First-principles data

CaCrO3 (Pnma) by r2SCAN+U => theoretical band gap volume deformation potential 0.21 eV, pressure coefficient of the energy gap (dE_g/dp) -1.1 meV per GPa, theoretical hydrostatic deformation potential of the lowest direct gap (dE_g^dir/dlnV) -0.09 eV, magnetic moment enhancement for a volume increase of 1% 0.56 %